First-principles data

CAM-B3LYP gives Ag2ZnCl4 (No. 40) a calculated VBM–CBM gap of 6.26 eV.